Compound	Space group	Theory	Remark	Result
Rb4I3Br	Cmmm, orthorhombic	r²SCAN+rVV10	-	conventional cell volume 744.5 Å³; number of atoms in the cell 16
SrRuIrSi2	I-4m2, tetragonal	MS-PBEl	-	conventional cell volume 180.0 Å³; number of formula units Z 2; volume per atom 18.00 Å³
Cu2Au3Sn	C2/m, monoclinic	DFT-r2SCAN	doubtful: it relaxed to a cell whose proportions differ from the given one's by over 8%	conventional cell volume (Z = 2) 199.6 Å³
Ni2BeZn2	I4/mmm, tetragonal	DFT-r2SCAN	-	conventional cell volume (10 atoms) 109.2 Å³
ScBN2	Pmma, orthorhombic	rVV10	-	conventional cell volume (8 atoms) 83.05 Å³; volume per atom 10.38 Å³
Ba2PbHfO6	P4/mmm, tetragonal	DFT-PBEsol	-	conventional cell volume (Z = 1) 149.8 Å³
PdGa6	P4/mmm, tetragonal	LDA+SOC	-	conventional cell volume (7 atoms) 119.4 Å³
LiLa2NbO6	P21/c	DFT-r2SCAN	-	conventional cell volume (Z = 2) 258.0 Å³
shcherbinaite (V2O5)	-	r²SCAN+D4	-	conventional cell volume 174.6 Å³; number of formula units Z 2
BaGa2B2O7	R32, rhombohedral	SevenNet-0+D3(BJ) (machine-learned potential)	-	conventional cell volume (hexagonal axes, 36 atoms) 570.8 Å³
RbHf2N3	I4/mmm, tetragonal	DFT-r2SCAN	-	conventional cell volume (Z = 2) 187.0 Å³
Pt3Ir2PdNi6	Pmm2, orthorhombic	DFT-PBEsol	-	conventional cell volume (12 atoms) 151.8 Å³
MnCoNi2B2	Fmm2	rVV10	-	conventional cell volume 215.3 Å³; number of atoms in the cell 24
MgSiO2(OH)2	Pm, monoclinic	HSE06+D3	-	conventional cell volume 56.32 Å³; number of formula units Z 1
AgZn2GaSe4	Fmm2, orthorhombic	PET-MAD-S 1.6 (machine-learned potential)	-	conventional cell volume (Z = 4) 760.2 Å³
Pb5SnTe6	P-3m1, trigonal	PET-MAD-S 1.6 (machine-learned potential)	-	conventional cell volume (12 atoms) 416.8 Å³; volume per atom 34.73 Å³
RbLiSnBr3Cl3	P1, triclinic	DFT-PBEsol	-	conventional cell volume 286.0 Å³; number of atoms in the cell 9
MgS2O7	P-1, triclinic	DFT-r2SCAN	-	conventional cell volume (Z = 2) 270.2 Å³
Mg2Fe3Ge	R-3m, rhombohedral	PET-OMat-S (machine-learned potential)	-	conventional cell volume (hexagonal axes, 18 atoms) 261.3 Å³
HfTaSi	Fmmm, orthorhombic	DFT-r2SCAN	-	conventional cell volume (24 atoms) 424.8 Å³
In2AlN3	P-3m1	vdW-DF-cx	-	conventional cell volume (6 atoms) 68.62 Å³
Y2ZnC	P63/mmc, hexagonal	DFT-r2SCAN	-	conventional cell volume 168.0 Å³; number of formula units Z 2; volume per atom 21.00 Å³
Ni2Pd7Te	C2/m	DFT-r2SCAN	-	conventional cell volume (Z = 2) 299.0 Å³
Na3Ag2Cu(CN)6	C2/m, monoclinic	DFT-r2SCAN	-	conventional cell volume (36 atoms) 606.2 Å³; volume per atom 16.84 Å³
Cs2VSeS2	C2/m, monoclinic	r²SCAN+rVV10	-	conventional cell volume 814.3 Å³; number of formula units Z 4
GaAlTe2	R3m	DFT-r2SCAN	-	conventional cell volume (hexagonal axes) 386.8 Å³; number of atoms in the cell 12
MgCd2Se3	P3m1	DFT-PBEsol	-	conventional cell volume 165.2 Å³; number of formula units Z 1
CoZnO2	Cm, monoclinic	DFT-PBE	-	conventional cell volume 97.31 Å³; number of atoms in the cell 8
rock-salt BaO	Fm-3m	DFT-r2SCAN	-	conventional cell volume (Z = 4) 170.4 Å³
Pb2InNbO6	Amm2	DFT-PBEsol	-	conventional cell volume (20 atoms) 286.9 Å³
In4SnGeSi2O14	Cm	SevenNet-l3i5 (machine-learned potential)	-	conventional cell volume 586.7 Å³; number of formula units Z 2
Rb2HfTe3O12	R-3m	DFT-r2SCAN	-	conventional cell volume (hexagonal axes, Z = 3) 816.5 Å³